First-principles data

Task: estimate the r2SCAN meta-GGA result for trigonal Ba3InTi2O9 (P-3m1, #164).
Answer: states at the Fermi level 0.36 per eV per atom

Q: What does r2SCAN meta-GGA give for tetragonal BaNiPdGe2 (I-4m2, #119)?
A: The width of hyperbolic range is 0.00 eV and the mean interband ε2 from 800 to 2500 nm is 18.

Q: What does HSE06 hybrid DFT give for n-type carriers in orthorhombic NdBr3 (neodymium bromide) (Cmcm, #63)?
A: The Seebeck coefficient at 600 K (doping 1e+18 per cm³) is -587 μV/K, the Seebeck coefficient at 600 K (doping 1e+19 per cm³) is -390 μV/K, the Seebeck coefficient at 600 K (doping 1e+20 per cm³) is -200 μV/K and the Seebeck coefficient at 600 K (doping 1e+21 per cm³) is -67 μV/K.

Q: What does DFT (PBEsol) give for Cu3GeTe4 (I-42m)?
A: The calculated band gap is 0.00 eV.